Computed values

compound	space group	case	measured	theory	remark	formation energy [eV per atom]
PdZn2	Cmcm	-	-	DFT (r2SCAN)	-	-0.45
full-Heusler LiIrGa2	-	-	-	PET-OMAD-S (machine-learned potential)	-	-0.50
C5H4O2N2	P21	-	-	r2SCAN+rVV10	-	-0.28
Al2AsP	P-4m2	-	-	r2SCAN+rVV10	-	-0.66
HgIn	Pm-3m	-	-	DFT-PBEsol	-	-0.02
Hf5S2Se6Te2	P3m1	-	-	vdW-DF3-opt1	-	-1.32
V6WFe	Amm2	-	-	DFT (r2SCAN)	-	-0.04
Ba2Mg12Ga7	P-3	-	-	DFT (r2SCAN)	-	-0.24
CoO2	C2/m	-	-	r2SCAN+U	-	-0.86
SrAu2Bi3	C2/m	-	-	r2SCAN+rVV10	-	-0.35
CrPd12In3	P4/mmm	-	-	DFT (r2SCAN)	-	-0.40
CsCl-type LiHg	Pm-3m	-	formation enthalpy -0.456 eV/atom	r2SCAN+rVV10	-	-0.38
GaAl4BAs6	Cm	-	-	PET-MAD-S 1.6 (machine-learned potential)	-	-0.39
Ta2Sn3S2Se8	P3m1	-	-	r2SCAN+rVV10	-	-0.62
BaSc2O	P-4m2	NM calculation	-	DFT (r2SCAN)	-	-1.50
Ca2LaAu3	P4/mmm	-	-	DFT (r2SCAN)	-	-0.83
Ba2Pd2SeS3	P-1	-	-	optB88-vdW	doubtful: it includes the strain energy of another functional's geometry	-1.49
KNa2CeI6	R3	-	-	r2SCAN+U	-	-1.61
PuWB4	Pbam	-	-	DFT (r2SCAN)	-	-0.54
Bi2LaInO6	R3	-	-	r2SCAN+rVV10	doubtful: it includes the strain energy of another functional's geometry	-2.07
langbeinite-type Rb2Cd2(SO4)3	-	-	-	DFT (r2SCAN)	-	-1.73
CsAuTe	Pmma	-	-	r2SCAN+rVV10	-	-0.79
MgNi3Al2	P4/mmm	-	-	DFT (r2SCAN)	-	-0.51
LiCd2InS4	I-42m	-	-	SCAN	doubtful: it includes the strain energy of another functional's geometry	-0.98